DFT results

NaSr2CeF8 (I-4m2); r2SCAN+U; energy above hull 17 meV/atom; density 4.36 g/cm³
Y7CoCl12 (R-3); r2SCAN+rVV10; distance to the next valence band 0.00 eV
chalcopyrite MgSnAs2; HSE06+D3; net magnetic moment 0.00 μB per atom
Cu3AsS4 (I-42m), F on S's site, in the growth that favours it most; r2SCAN with HSE06 band edges (remark: further charges may be stable); formation energy with Fermi level in mid gap 0.99 eV
KBSiS4 (I-4); PBEsol; lowest optical phonon at the zone centre (negative if imaginary) 69.69 cm⁻¹; mean electronic relative permittivity 4.978; mean lattice thermal conductivity at 300 K 2.062 W/(m K); lattice thermal conductivity across the c axis at 300 K 2.382 W/(m K); lattice thermal conductivity along the c axis at 300 K 1.422 W/(m K); mean lattice thermal conductivity at 300 K with a single isotope of each element 2.066 W/(m K)
TaNb2Ge (I-4); r2SCAN; states at Fermi level with spin-orbit coupling 0.65 per eV per atom
ceria (ceric oxide) (Fm-3m), Mo_i center; HSE06; zero phonon line (hole capture at charge +3) 1.85 eV; relaxation energy (hole capture at charge +3) 0.59 eV; mean phonon energy (hole capture at charge +3) 56 meV; lower bound on the Huang Rhys factor (hole capture at charge +3) 10.6; classical barrier to nonradiative capture (hole capture at charge +3) 0.67 eV; emission peak if radiative (hole capture at charge +3) 1.26 eV
W2Mo2Co (Cm), (010) surface, 6.3 Å film; HSE06; net magnetic moment 0.32 μB per atom
Sn4AsSe6 (Cc); r2SCAN+rVV10; states at Fermi level with spin-orbit coupling 0.39 per eV per atom
Zr2Ni9Ga (P4/mmm); r2SCAN; electrons per atom (filled shells, Zr 4d) 3.3; band centre from the Fermi level (filled shells, Zr 4d) -3.12 eV; electrons per atom (filled shells, Ni 3d) 8.9; band centre from the Fermi level (filled shells, Ni 3d) -1.96 eV; electrons per atom (filled shells, Ga 4s) 1.3; band centre from the Fermi level (filled shells, Ga 4s) -7.46 eV
Y2Ni3PtIn2 (P3m1); r2SCAN; nearest neighbours (Ni–In) 2.64 Å; nearest neighbours (Pt–In) 2.72 Å; nearest neighbours (Y–Ni) 2.78 Å
NaBaPdF6 (C2); r2SCAN; field gradient Vzz (Na) 0.58 ×10²¹ V/m²; field gradient's asymmetry (Na) 0.85; quadrupole coupling size (Na) 1.46 MHz; highest NQR line (Na) 0.817 MHz; field gradient Vzz (Ba) -6.27 ×10²¹ V/m²; field gradient's asymmetry (Ba) 0.55
Cs2Cd2O3 (P21/c); r2SCAN; field gradient Vzz (Cs) -13.3 ×10²¹ V/m²; field gradient's asymmetry (Cs) 0.95; quadrupole coupling size (Cs) 1.10 MHz; highest NQR line (Cs) 0.214 MHz; field gradient Vzz (Cd) 8.28 ×10²¹ V/m²; field gradient's asymmetry (Cd) 0.27
α-tin(II) oxide, dilute limit of S doping; r2SCAN+rVV10 (remark: it replaces O); heat of solution at saturation 1.66 eV; change of volume 12.6 Å³ per solute atom; strongest binding with a neighbouring vacancy 1.22 eV
TaNb2S6 (C2/m); r2SCAN+rVV10; absorption of a small sphere in water (400 to 700 nm) 20 μm²/μm³; absorption of a small sphere in water (700 to 1350 nm) 6.2 μm²/μm³
Ca3LaAl8 (P3m1); r2SCAN; interband ε2 (0.5 eV) 111; interband ε2 (0.75 eV) 67; interband ε2 (1 eV) 36; interband ε2 (1.25 eV) 26; interband ε2 (1.5 eV) 24; interband ε2 (2 eV) 22